Q: What does vdW-DF give for YPd (space group Cmcm) (+2.4% uniaxial strain along [010])?
A: The lowest zone-center optical phonon frequency (negative if imaginary) is 84.94 cm^-1.

Q: What does DFT-PBEsol give for Sn6SiO8 (space group F-43m, no. 216) (at 2.5 GPa)?
A: The lowest zone-center optical phonon frequency (negative if imaginary) is -52.51 cm^-1.

Q: What does HSE12 give for IrCoNbSi2 (space group I-4m2, no. 119) (remark: doubtful: the cells may be in different spin or electronic states, so their differences needn't come from the stated change)?
A: The lowest zone-center optical phonon frequency (negative if imaginary) is 99.03 cm^-1.

Task: estimate the DFT-PBEsol result for AlGa2MgLa (space group I-4m2, no. 119).
Answer: lowest zone-center optical phonon frequency (negative if imaginary) 89.41 cm^-1, phonon-induced electrical resistivity parallel to the basal plane at 300 K 35.60 uOhm cm, c-axis resistivity due to electron-phonon scattering at 300 K 22.65 uOhm cm, electron-phonon coupling constant λ 0.470 and conduction-electron mean free path at 300 K 5.987 nm

Task: estimate the hybrid DFT (HSE06) result for ZnMgLi2As2 (space group P-4m2, no. 115).
Answer: lowest zone-center optical phonon frequency (negative if imaginary) 105.6 cm^-1

Q: What does DFT-PBEsol give for Hf5ZrGa2N2 (space group Amm2) (on the lattice of ZrV5Ga2N2)?
A: The lowest zone-center optical phonon frequency (negative if imaginary) is 98.84 cm^-1.

Task: estimate the DFT (r2SCAN) result for SrGe2Se3 (space group P-3m1, no. 164).
Answer: lowest zone-center optical phonon frequency (negative if imaginary) -79.52 cm^-1

Task: estimate the hybrid DFT (HSE06) result for AlScN2 (space group Cm, no. 8) (constrained to the ScGaN2 lattice).
Answer: lowest zone-center optical phonon frequency (negative if imaginary) 160.8 cm^-1

Task: estimate the DFT-PBEsol result for ZnPd5As (space group P4/mmm, no. 123) (constrained to the Pd5ZnP lattice).
Answer: lowest zone-center optical phonon frequency (negative if imaginary) 98.05 cm^-1

Task: estimate the DFT (r2SCAN) result for Ga2Pd3Ba (space group P6/mmm, no. 191).
Answer: lowest zone-center optical phonon frequency (negative if imaginary) 35.92 cm^-1

Q: What does AM05 give for alpha-GeTe (space group R3m, no. 160) (sheared by +1.5% between the [0001] and [1-100] axes)?
A: The lowest zone-center optical phonon frequency (negative if imaginary) is 74.11 cm^-1.

Task: estimate the DFT (r2SCAN) result for TiSe (space group P63/mmc, no. 194).
Answer: lowest zone-center optical phonon frequency (negative if imaginary) 170.4 cm^-1

Task: estimate the DFT-PBEsol result for Hg2Mg3Se5 (space group R3m, no. 160) (constrained to the Cd3Hg2Se5 lattice).
Answer: lowest zone-center optical phonon frequency (negative if imaginary) 18.96 cm^-1

Task: estimate the DFT (r2SCAN) result for RbYIn2Cl6 (space group R3).
Answer: lowest zone-center optical phonon frequency (negative if imaginary) 33.12 cm^-1, mean electronic dielectric constant ε∞ 3.111, polarization-averaged long-wavelength refractive index 1.764 and ne − no -0.030

Task: estimate the SevenNet-0 (machine-learned potential) result for TaSi (space group Pnma, no. 62) ([001] axis strained uniaxially by -0.5%).
Answer: lowest zone-center optical phonon frequency (negative if imaginary) 45.98 cm^-1

Task: estimate the DFT (r2SCAN) result for Pd2WTi3 (space group Cmmm, no. 65) (at 4.5 GPa).
Answer: lowest zone-center optical phonon frequency (negative if imaginary) 103.4 cm^-1

Task: estimate the DFT (r2SCAN) result for In4BAs2PSb2 (space group Cm, no. 8) (-1.6% (001) biaxial strain).
Answer: lowest zone-center optical phonon frequency (negative if imaginary) 34.67 cm^-1

Q: What does DFT-PBEsol give for Ga3N2As (space group P3m1, no. 156) (+2% (10-10) biaxial strain, out-of-plane dimension fixed)?
A: The lowest zone-center optical phonon frequency (negative if imaginary) is 41.16 cm^-1.

Q: What does PET-MAD-S 1.6 (machine-learned potential) give for Ru9MoTi2 (space group P-3m1, no. 164)?
A: The lowest zone-center optical phonon frequency (negative if imaginary) is 88.03 cm^-1.

Task: estimate the PBEsol+D3 result for SnCl3 (space group C2/m, no. 12).
Answer: lowest zone-center optical phonon frequency (negative if imaginary) 47.30 cm^-1

Task: estimate the DFT-PBEsol result for SnGa2Sr3Ge (space group Imm2, no. 44).
Answer: lowest zone-center optical phonon frequency (negative if imaginary) 52.47 cm^-1

Q: What does DFT (r2SCAN) give for ZrTe (space group P-6m2) (+2.4% biaxial strain in the (10-10) plane)?
A: The lowest zone-center optical phonon frequency (negative if imaginary) is 179.1 cm^-1.

Task: estimate the DFT-PBEsol result for In2SSe2 (space group Imm2, no. 44).
Answer: lowest zone-center optical phonon frequency (negative if imaginary) 52.39 cm^-1

Task: estimate the DFT (r2SCAN) result for InLaTe2 (space group R3m, no. 160) (+2% [11-20] uniaxial strain, lateral dimensions fixed).
Answer: lowest zone-center optical phonon frequency (negative if imaginary) 38.79 cm^-1, mean electronic dielectric constant ε∞ 9.199 and polarization-averaged long-wavelength refractive index 3.033